Computed values

Crystal; Symmetry; Case; Theory; Remark; Result
HfMgAl2; P4/mmm; on the lattice of HfZnAl2; PBEsol; -; "electronic DOS in a window of about ±0.2 eV centered on the Fermi energy 0.266 states/eV per atom; mean Fermi speed 7.580 10⁵ m/s; free-carrier plasma energy averaged over all directions 5.462 eV; bare in-plane plasma frequency ωp,ab 5.384 eV; Drude plasma energy ħω_p along the c axis 5.615 eV; (ρλ)_avg over directions 14.75 10⁻¹⁶ Ω m²"
Bi2CoGaO6; Cm; -; r2SCAN+U; -; "modulus of rigidity 38.3 GPa; Young modulus 100 GPa; Poisson ratio 0.31; density 8.10 g/cm³; B 77.7 GPa; Ranganathan–Ostoja-Starzewski anisotropy index 3.5"
orthorhombic ZrCu₆Ga₆; Immm; -; r2SCAN; -; DOS at EF 0.22 per eV per atom
tetragonal La₂NiPd₄Sb₃; P4̄m2; -; r2SCAN; -; calculated band gap with SOC 0.00 eV
Mg3Pd2Sn; Cmmm; 119Sn Mössbauer spectrum; r2SCAN; -; "Sn isomer shift δ (vs. CaSnO₃ or SnO₂) 1.77 mm/s; tin quadrupole splitting Δ -0.90 mm/s; electric field gradient Vzz at Sn 10.3 ×10²¹ V/m²; (Vxx − Vyy)/Vzz at the Sn site 0.60"
Ag2AuPS4; Fmm2; -; r2SCAN; -; "m*h,a 0.53 mₑ; hole eff. mass (b direction) 1.2 mₑ; effective mass of holes in the c direction 3.1 mₑ"
orthorhombic HgBeTe₂; Pna2₁; -; r2SCAN+rVV10; -; "modulus of rigidity 24 GPa; Young modulus 63 GPa"
trigonal La₄As₂Cl₃; P3̄m1; -; r2SCAN+rVV10; -; "reflectance trough wavelength 630 nm; reflectance at the local minimum of the reflection spectrum 7 %"
CsSm(CO3)2; C2/c; Ba on Cs's site, in the growth that favours it most; r2SCAN with HSE06 band edges; further charges may be stable; "formation energy in the +1 charge state with the Fermi level at the valence band maximum -2.58 eV; formation energy in the -1 charge state with the Fermi level at the valence band maximum 8.33 eV"
orthorhombic Sr₂PtSi₃; Fmmm; -; r2SCAN; -; "real part of the dielectric function at 633 nm 3.2; imaginary permittivity ε″ at 633 nm 9.8"
trigonal LaAl₂C₂; P3̄m1; -; r2SCAN; -; "real part of the dielectric function at 633 nm 7.3; imaginary permittivity ε″ at 633 nm 5.5"
bixbyite diindium trioxide; -; Zn_In-Ga_In associate; HSE06; the host may rearrange around Ga_In–Zn_In(+1); net spin moment at charge +1 2 μB
cubic Sr₂HfIrO₆; Fm3̄m; -; r2SCAN; -; "modulus of rigidity 88.3 GPa; Young modulus 229 GPa; Poisson ratio 0.30; density 8.18 g/cm³; B 190 GPa; Ranganathan–Ostoja-Starzewski anisotropy index 0.73"
trigonal CoRhIr; P3m1; -; r2SCAN; -; "cobalt 3d density of states at the Fermi energy per eV per cobalt atom 1.30; rhodium 4d density of states at the Fermi energy per eV per rhodium atom 1.04; iridium 5d density of states at the Fermi energy per eV per iridium atom 1.04"
SnGeAs2; I-42d; -; WC; -; lowest zone-center optical phonon frequency (negative if imaginary) 35.57 1/cm
rhombohedral SnGeTe₂; R3̄m; positive charge carriers (holes); HSE06+SOC; -; "(S²σ/τ)_max at T = 300 K 33 ×10¹⁰ W/(m K² s); (S²σ/τ)_max at T = 600 K 99 ×10¹⁰ W/(m K² s); (S²σ/τ)_max at T = 900 K 170 ×10¹⁰ W/(m K² s)"
a-Ge₄₂Sb₂₇Te₃₁; -; -; r2SCAN+rVV10; a learned potential made the glass; "specific heat capacity in the harmonic approximation at 500 K 0.239 J/g·K; specific heat capacity in the harmonic approximation at 600 K 0.240 J/g·K"
monoclinic RbAgPaTe₃; P2₁/m; -; r2SCAN+rVV10 shifted to the HSE06 gap; -; "calculated absorption onset energy minus bandgap 0.08 eV; photon energy hν at the 10 per micron onset of direct absorption 2.88 eV; α at 589 nm (direct transitions only) 1.4 per μm; photovoltaic efficiency limit of a 0.5 μm film from direct optical transitions 24.5 %"
MnAu3Zn4; I4/mmm; -; r2SCAN+SOC; -; "magnetic anisotropy constant K -0.43 MJ/m³; MAE -0.33 meV per magnetic atom; spin magnetization μ₀M 0.39 T"
orthorhombic CsEr₂Cu₃Se₅; Cmcm; -; r2SCAN; "has imaginary modes; without LO-TO splitting"; top zone-centre optical mode 232 1/cm
monoclinic Rb₂KYF₆; -; -; r2SCAN; -; "Pugh's ratio B/G 2.62; longitudinal wave velocity 3.86 km/s; S-wave velocity VS 1.94 km/s; Debye-averaged speed of sound 2.18 km/s; Debye temp. 240 K; minimum lattice thermal conductivity κ_min 0.59 W/mK"
cubic trithorium tetraphosphide (Th₃P₄); I4̄3d; -; r2SCAN; without LO-TO splitting; top zone-centre optical mode 301 1/cm
orthorhombic LaPdAu₂; Cmcm; -; r2SCAN; metallic, and in good metals electrons carry most of the heat; "Pugh's ratio B/G 4.13; longitudinal wave velocity 3.39 km/s; S-wave velocity VS 1.45 km/s; Debye-averaged speed of sound 1.64 km/s; Debye temp. 176 K; minimum lattice thermal conductivity κ_min 0.45 W/mK"
B2 ScCu; -; -; r2SCAN; -; bulk modulus B 96 GPa
Ca6Ag2AuN; P21/c; -; r2SCAN; -; "electric field gradient Vzz at Ag 3.35 ×10²¹ V/m²; (Vxx − Vyy)/Vzz at the Ag site 0.44; electric field gradient Vzz at N 0.52 ×10²¹ V/m²; (Vxx − Vyy)/Vzz at the N site 0.66; absolute value of the nuclear quadrupole coupling constant of nitrogen 0.257 MHz; position of the highest-frequency peak in the nitrogen NQR spectrum 0.235 MHz"
MnGeO3; Pmma; -; r2SCAN+U; -; bulk modulus B 192 GPa
tetragonal Rh₂NbGe; I4/mmm; -; r2SCAN; -; "electric field gradient Vzz at Rh 1.58 ×10²¹ V/m²; (Vxx − Vyy)/Vzz at the Rh site 0.00; electric field gradient Vzz at Nb 0.14 ×10²¹ V/m²; (Vxx − Vyy)/Vzz at the Nb site 0.00; absolute value of the nuclear quadrupole coupling constant of niobium 1.08 MHz; position of the highest-frequency peak in the niobium NQR spectrum 0.180 MHz"
tetragonal Y₅Mg₄Al (001) surface; P4/mmm; outermost layer Mg, subsurface Y, Mg, Y and Mg; r2SCAN; -; WF 3.48 eV
tetragonal Ba₃FeSbO₇; I4mm; evaluated at temperature T = 600 K; r2SCAN+U; -; "median mean free path Λ of thermal energy carriers 14 nm; median vg (heat carriers) 2.6 km/s; median lifetime of heat-carrying phonons 5.4 ps"
monoclinic barium copper tin sulfide (BaCu₂SnS₄); C2; -; r2SCAN+SOC; The undoped crystal's own electrons and holes change the coefficient by 10 μV/K or more up to 10¹⁸ per cm³ at 900 K, and the second set's often at heavier doping and lower temperature too. Those values hang on the gap, and on giving electrons and holes the same relaxation time. r2SCAN usually makes a gap too narrow. HSE06 gives these bands a gap of 2.13 eV; "conductivity-to-relaxation-time ratio (undoped, most conductive direction, 900 K) 0.0075 ×10¹⁸ per Ω m s; undoped σ/τ along the second-best conducting axis at 900 K 0.0057 ×10¹⁸ per Ω m s; relaxation-time-normalized conductivity at 900 K (undoped, third-highest principal value) 0.0029 ×10¹⁸ per Ω m s"
orthorhombic LiIrB; Fddd; -; r2SCAN; -; "ε2 at 0.5 eV excluding the intraband (Drude) term 16; ε2 at 0.75 eV excluding the intraband (Drude) term 14; ε2 at 1 eV excluding the intraband (Drude) term 13; ε2 at 1.25 eV excluding the intraband (Drude) term 18; ε2 at 1.5 eV excluding the intraband (Drude) term 12; ε2 at 2 eV excluding the intraband (Drude) term 16"
monoclinic Rb₄ZnH₆; Cm; -; r2SCAN; -; calculated Eg (direct) 3.61 eV